Formula  Space group  Method  Result
zirconium titanium vanadium selenide (ZrTiVSe₆)  Cm  rVV10  volume of the conventional unit cell 428.4 Å³; number of atoms in the cell 18
ordered CdTe₀.₂₅Se₀.₅S₀.₂₅  P4̄2m  PW91  volume of the conventional unit cell (8 atoms) 244.9 Å³
LaRbKAsSe₄  P2/m  r2SCAN  volume of the conventional unit cell 245.7 Å³; number of atoms in the cell 8
scandium cobalt aluminum germanide (Sc₃CoAl₃Ge₂)  P6̄2m  r2SCAN  volume of the conventional unit cell 151.0 Å³; number of formula units Z 1
V3O5F  Pc  r2SCAN+U  volume of the conventional unit cell (Z = 2) 183.6 Å³
Fe2P  P-62m  SevenNet-l3i5 (machine-learned potential)  volume of the conventional unit cell (9 atoms) 100.4 Å³
lanthanum tantalum technetium oxide (LaTaTcO₆)  C2/m  r2SCAN  volume of the conventional unit cell 487.8 Å³; number of atoms in the cell 36
CaLaIr4Be4  P4/mmm  r2SCAN+rVV10  volume of the conventional unit cell (10 atoms) 160.7 Å³